First-principles data

Compound  Symmetry  Functional  Cell volume (8 atoms) [Å³]
CuGaBiI  P6$_3$mc, no. 186  PBE  251.9